Computed values

amorphous O71.43Ta28.57, Zn at an interstitial site (Zn_i), mean value for the sites sampled by DFT-HSE06 (remark: this method failed its lab check; a learned potential made the glass; only 3 of 6 sites gave a value) => effective Hubbard U in charge state +1 -0.83 eV
amorphous O62.5Al25Si12.5, Ag at an interstitial site (Ag_i), mean value for the sites sampled by DFT-HSE06 (remark: this method failed its lab check; a learned potential made the glass; HSE06 spreads holes too much in silica; only 3 of 6 sites gave a value) => effective Hubbard U in charge state +1 4.65 eV